r²SCAN shifted to the HSE06 gap run on Na₂NbF₆ (space group P4₂/mnm) finished: refractive index at long wavelengths = 1.45, electronic permittivity = 2.10, refractive index at 589 nm = 1.46, birefringence at long wavelengths = 0.015, birefringence at 589 nm = 0.016, onset of direct absorption at 1 per μm = 7.85 eV
r²SCAN+rVV10 run on K₄CrS₄ (space group P4₂/nmc) finished: other spins edge below the valence band top = 0.88 eV, other spins edge above the conduction band bottom = 0.84 eV
r²SCAN+U run on K₂NpBr₂Cl₄ (space group I4/mmm) finished: formation energy = -2.06 eV/atom
r²SCAN+rVV10 run on Cs5NaBi2 (space group P63/mmc) (remark: has imaginary modes; without LO-TO splitting) finished: highest zone-center phonon = 237 cm-1
r²SCAN run on Mn₅Ga (space group Cmmm) finished: states at the Fermi level per eV per atom of its element (Mn 3d) = 0.43, states at the Fermi level per eV per atom of its element (Ga 4s) = 0.021, states at the Fermi level per eV per atom of its element (Ga 4p) = 0.34
r²SCAN run on Mg3PtZn (space group Pmmn) finished: plasma frequency = 6.60 eV, rms Fermi velocity = 9.00 ×10⁵ m/s, resistivity times mean free path = 10.7 ×10⁻¹⁶ Ω m², lowest plasma frequency = 6.18 eV, highest plasma frequency = 6.96 eV, resistivity times mean free path along best axis = 9.62 ×10⁻¹⁶ Ω m²
r²SCAN+rVV10 run on BaPbGeS₄ (space group P2₁/m) finished: energy above hull = 0.0 meV/atom, cohesive energy = 4.26 eV/atom, density = 4.95 g/cm³, formation energy with spin-orbit coupling = -1.125 eV/atom
r²SCAN+D3(BJ) run on C₄H₄GaI₃N₂ (space group P-1), -1.2% biaxial strain in the (010) plane finished: electron effective mass = 4.84 m_e